First-principles data

Within r2SCAN+rVV10, Ge₃F₈ (space group No. 14) is found to have an effective mass of electrons of 1.00 m_0.
LaMgGa₂Al₂ (space group No. 164) was studied in r²SCAN, where its bare conduction-electron plasma energy E_p equals 4.72 eV, its minimum principal-axis bare plasma energy ħω_p,min equals 2.35 eV, its first (lowest) plasmon energy equals 13.33 eV, its −ε′/ε″ (633 nm) equals 0.36, its α_s (opaque sample) equals 32 % and its visible light transmittance of a 10 nm film equals 20 %.
Cu3NbTe3Se (space group R3m) was studied in r2SCAN+rVV10 and r2SCAN, where its position of the strongest infrared absorption band equals 268 cm^-1, its band strength A of the most intense IR absorption equals 68.5 km/mol, its infrared intensity sum equals 157 km/mol and its highest longitudinal-optic (LO) polar mode frequency equals 303 cm^-1.
Within r2SCAN+U and HSE06, SrLaMnSnO₆ (space group No. 1) (remark: signs depend on the cell's orientation) is found to have an e11 component of the piezoelectric stress tensor of 0.42 C/m2, an e12 component of the piezoelectric stress tensor of 0.15 C/m2, an e13 component of the piezoelectric stress tensor of -0.13 C/m2, an e14 component of the piezoelectric stress tensor of 0.14 C/m2, an e15 component of the piezoelectric stress tensor of -0.02 C/m2 and an e16 component of the piezoelectric stress tensor of -0.10 C/m2.
amorphous Ta50Ti26Hf24 oxide was studied in r2SCAN+rVV10 (remark: a learned potential made the glass), where its density equals 7.340 g/cm3, its elastic modulus (E) equals 114.575 GPa, its average cation coordination equals 5.937, its bond length (mean) equals 1.998 Å and its ΔE_form equals -3.244 eV atom⁻¹.
Within r2SCAN+rVV10 with HSE06 band edges, antisite Cs on the Pr sublattice in Cs₃Pr₂PmS₆ (space group No. 12) (remark: further charges may be stable) is found to have a no-phonon line energy for electron trapping by the defect in charge state -1 of 1.90 eV, a relaxation energy E_rel (electron capture, initial charge -1) of 0.52 eV, a mean phonon energy E_ph for capture of an electron by the -1 charge state of 20 meV, a lower limit of the Huang-Rhys parameter for electron capture at q = -1 of 26.8, a classical CC-diagram barrier to nonradiative electron trapping by a defect of charge -1 of 0.90 eV and a vertical emission energy for radiative electron capture by the -1 state of 1.38 eV.
Within r²SCAN, CaPdTe (space group No. 186) is found to have a mean net atomic charge of Ca from Bader analysis of 1.46 e, a mean net atomic charge of Pd from Bader analysis of -0.66 e and a mean net atomic charge of Te from Bader analysis of -0.80 e.
Within r²SCAN, SnHg₃S₄ (space group No. 121) is found to have an effective mass of electrons of 0.31 m_0.
RuRh₃Zn₂ (space group No. 123) was studied in r²SCAN, where its formation enthalpy equals -0.23 eV atom⁻¹.
Within r2SCAN shifted to the HSE06 gap + SOC, Ca₂BiO₂(AsO₄) (space group No. 36) is found to have a long-wavelength index of refraction of 1.91, an ε_inf of 3.64, a n(589 nm) of 1.95, a Δn(λ → ∞) of 0.102, an optical anisotropy Δn (589 nm) of 0.115 and a V_d of 30.
BeCoI₄ (space group No. 82) was studied in r2SCAN+U+rVV10, where its ΔE to next VB (same spin) equals 0.04 eV.
Ga5As4Sb (space group Imm2) was studied in GFN1-xTB (tight binding), where its atomic volume equals 25.0 Å^3/atom.
beta-potassium tetrafluoroargentate(II) was studied in r²SCAN, where its vibrational free energy at 50 K equals 35 meV atom⁻¹, its vibrational free energy at 100 K equals 32 meV atom⁻¹, its vibrational free energy at 200 K equals 14 meV atom⁻¹, its vibrational free energy at 298 K equals -14 meV atom⁻¹, its vibrational free energy at 600 K equals -142 meV atom⁻¹ and its vibrational free energy at 1000 K equals -371 meV atom⁻¹.
Within PBEsol, LiHfRhGe (space group No. 216) (remark: doubtful) is found to have a hole effective mass (harmonic mean over directions) of 0.620 m_0.
glassy Bi₀.₆₁Al₀.₃₂Ta₀.₀₇O₁.₅₇ was studied in r2SCAN+rVV10 (remark: a learned potential made the glass), where its density equals 7.257 g/cm3, its elastic modulus (E) equals 60.7 GPa, its average cation coordination equals 4.89, its bond length (mean) equals 2.123 Å and its ΔE_form equals -2.06 eV atom⁻¹.
CaCrF6 (space group R-3) was studied in PBEsol+SOC, where its electronic density of states near the Fermi level (within about 0.2 eV) equals 0.934 states/eV per atom, its largest on-site spin moment equals 1.885 Bohr magnetons and its largest orbital moment magnitude on any atom equals 0.128 Bohr magnetons.
Within r2SCAN shifted to the HSE06 gap, titanium pyrophosphate (space group No. 15) is found to have a photon energy hν at the 1 per micron onset of direct absorption of 4.72 eV, a calculated absorption edge offset above E_g of 0.13 eV, a photon energy hν at the 10 per micron onset of direct absorption of 4.83 eV, a linear absorption coefficient (direct transitions, 589 nm) of 0.00 per μm and an ideal solar conversion efficiency of a 0.5 micron thick PV cell without phonon-assisted absorption of 0.0 %.
Within PBE0, an In vacancy paired with a substitutional Mg impurity at the Zn site in IGZO (space group No. 10) (atomically ordered alloy) (remark: the host may rearrange around Mg_Zn–v_In(0); Mg_Zn–v_In can rearrange into a lower defect) is found to have a metastable transition level ε(-1/0) measured from the VBM of 1.61 eV.
BaMg2Pt3 (space group P6/mmm) was studied in r²SCAN, where its visible light transmittance of a 10 nm film equals 37 %, its energy width ΔE of the hyperbolic window equals 0.00 eV and its average interband ε₂ between 800 and 2500 nm equals 26.
Within r²SCAN, the (001) surface plane of tulameenite (FePt₂Cu) (terminated by FeCu over 2 Pt and, on the other side, terminated by 2 Pt over FeCu) is found to have an average surface energy of the two slab faces of 2.38 J/m^2 and an average tensile surface stress (τ_11 + τ_22)/2 of 2.3 N/m.
Within r2SCAN with HSE06 band edges, antisite Ca on the Ba sublattice in double perovskite Ba₂CaTeO₆ (Δμ at the growth limit of lowest defect ΔH_f) is found to have a defect formation energy of the +2 charge state for E_F at the valence band edge of 0.63 eV, a defect formation energy of the -1 charge state for E_F at the valence band edge of 5.77 eV and a defect formation energy of the -2 charge state for E_F at the valence band edge of 10.09 eV.
Within r²SCAN, HfNi₄Ru (space group No. 216) is found to have a bulk modulus K of 212 GPa.
PdCuZnAl (space group No. 99) was studied in HSE06, where its electronic density of states near the Fermi level (within about 0.4 eV) equals 0.224 states/eV per atom.
Fe₃(BO₃)₂ (space group No. 58) was studied in r2SCAN+U, where its bulk modulus K equals 144 GPa.